Simulation summary

DFT-r2SCAN predicts that RuAlBa2O6 (R-3m, rhombohedral) has an energy above the hull (EAH) of 0.0 meV atom⁻¹, an atomization energy per atom of 5.66 eV/atom and a density of 6.35 g/cm³. DFT-r2SCAN predicts that AlMnSi (I4mm, tetragonal) has an energy above the hull (EAH) of 29 meV atom⁻¹, an atomization energy per atom of 4.12 eV/atom and a density of 5.13 g/cm³. r2SCAN+rVV10 predicts that PbAl2Te4 (P4/nbm) has an energy above the hull (EAH) of 15 meV atom⁻¹, an atomization energy per atom of 3.46 eV/atom, a density of 5.72 g/cm³ and a formation enthalpy with spin-orbit coupling of -0.472 eV/atom. DFT-r2SCAN gives W2AgYO8 (P1, triclinic) an energy above the hull (EAH) of 45 meV atom⁻¹, an atomization energy per atom of 6.23 eV/atom, a density of 7.35 g/cm³ and a formation enthalpy with spin-orbit coupling of -2.417 eV/atom.